Calculations on antimony incorporated on the germanium sublattice (SbGe) in BaCu2GeS4 [P3_121] (in the growth that favours it most) with r2SCAN with HSE06 band edges yield a defect formation energy with E_F halfway between the VBM and CBM of 1.20 eV.
Calculations on Mo3Ni/Al2O3 with r²SCAN (remark: a learned potential made the glass; this method failed a lab check: effective work function on HfO₂) yield an effective metal work function of 4.19 eV.
Measurements on PbTiO3 (P4mm) find a formation enthalpy of -1195 kJ/mol, or -2.4765 eV/atom (298 K). Calculations on tetragonal PbTiO3 [P4mm] with HSEsol yield a ΔE_f of -2.4 eV per atom.
With r²SCAN, we obtain for Pd3CuBe2 [P4/mmm] a ρλ along the worst axis of 12.8 ×10⁻¹⁶ Ω m².
Calculations on In8AlGaP6Sb4 [C2] with HSE yield a calculated E_g of 0.6 eV.
Calculations on B2 FeSi with r²SCAN yield a ⟨q_Bader⟩(Fe) of -0.55 e and a ⟨q_Bader⟩(Si) of 0.55 e.
With r2SCAN with spin–orbit coupling, we obtain for Rb2CuF6 [I4/mmm] an orbital moment of Cu for c-axis magnetisation of 0.050 Bohr magnetons and an orbital magnetic moment of copper with spins along [110] of 0.016 Bohr magnetons.
Calculations on CaAg6Ge2 [P4/mmm] with r²SCAN yield an ε_1 at 633 nm of -8.7 and an imaginary part of the dielectric function at 633 nm of 15.
With r²SCAN, we obtain for Er2CoGe2 [C2/m] a shear modulus of elasticity of 62.0 GPa, a Young's modulus of 153 GPa, a Poisson's coefficient ν of 0.24, a density of 9.39 g/cm^3, a bulk modulus of 96.4 GPa and a universal anisotropy index A^U of 0.16.
With r²SCAN, we obtain for the (100) facet of GdRh2 [Fd-3m] (terminated by 2 Rh over Gd) a WF of 4.2 eV.
Calculations on CaMn2As2 [P21/m] with PET-OMat-S (machine-learned potential) yield an atomic volume of 18 Å3/atom.
With r²SCAN, we obtain for CaAlSiH [P3m1] a piezoelectric stress coefficient e_33 maximized over crystal orientation of 1.03 C m⁻², a maximum longitudinal piezoelectric strain coefficient of 16.3 pC/N, a largest piezoelectric shear constant d of 16.0 pC/N, a magnitude of the hydrostatic piezoelectric coefficient d_h of 12.5 pC/N, a highest longitudinal piezoelectric coefficient g of 80.1 mV m/N and a highest thickness coupling coefficient k_t² of 7.6 %.
Calculations on Y6AsTe5 [C2/m] with r2SCAN+rVV10 yield a Drude plasma frequency of 2.89 eV, a root-mean-square Fermi velocity of 4.36 ×10⁵ m/s, a ρλ of 27.5 ×10⁻¹⁶ Ω m², a minimum plasma energy ħω_p of 2.48 eV, a max. plasma freq. of 3.24 eV and a ρλ along the most favorable axis of 22.5 ×10⁻¹⁶ Ω m².
With r2SCAN+U, we obtain for YTiO3 [Cc] (at 600 K) an intragranular κ_lat along the a axis (grain size 100 nm) of 2.1 W/mK, an intragrain lattice thermal conductivity along b for a grain size of 100 nm of 2.0 W/mK and a single-grain lattice thermal conductivity κ_l (c axis, 100 nm grain) of 2.9 W/mK.
Calculations on Cu6AuSi [Amm2] with r²SCAN yield a C44 of 69.0 GPa, a C55 of 67.5 GPa and a C66 of 72.3 GPa.
With r²SCAN, we obtain for RbGd2CuS4 [Cmcm] a √⟨u²⟩ per Cartesian component for Rb at 298 K of 0.120 angstrom, a √⟨u²⟩ per Cartesian component for Gd at 298 K of 0.085 angstrom, a √⟨u²⟩ per Cartesian component for Cu at 298 K of 0.111 angstrom and a √⟨u²⟩ per Cartesian component for S at 298 K of 0.093 angstrom.
With optB86b-vdW, we obtain for InGa2AlP4 [P-4m2] an atomic volume of 22 Å3/atom.
Calculations on AlIrO3 [Pc] with r²SCAN (remark: the magnetic order is undecided) yield a maximum magnetic moment on an individual atom of 0.10 Bohr magnetons, a magnetic polarization J of 0.02 T, a magnitude of the spin polarization at the Fermi level of 1 % and an energy gain of the FM state over the most stable alternative spin configuration of 0.0 meV per magnetic atom.
Calculations on InAlS2 [C2] with mBEEF yield a harmonic mean of the directional hole effective masses of 1.020 mₑ.
With r²SCAN, we obtain for AgSbTeO6 [P-31c] a Te 5s orbital occupancy per atom of 0.8, a Te 5s-band center vs. VBM (occupied states) of -11.13 eV, a Te 5p orbital occupancy per atom of 1.3, a Te 5p-band center vs. VBM (occupied states) of -6.74 eV, an O 2p orbital occupancy per atom of 5.0 and an O 2p-band center vs. VBM (occupied states) of -3.98 eV.
Calculations on LiSbF6 [R-3] with DD-r2SCANH with spin-orbit coupling yield a difference between the lowest direct and fundamental band gaps (E_dir − E_g) in DD-r2SCANH of 0.01 eV.
Calculations on the (100) facet of antiperovskite Pr3InN [Pm-3m] with r²SCAN yield an adsorption energy of intact N2 (r²SCAN) of -2.01 eV.
With r2SCAN+rVV10, we obtain for C26H34Br2N2 [P-1] an E_hull of 160 meV/atom, an atomization energy per atom of 4.65 eV per atom and a density of 1.55 g/cm^3.
With r²SCAN, we obtain for AgTaMoO6 [P-31c] a ΔE_f of -2.1 eV per atom.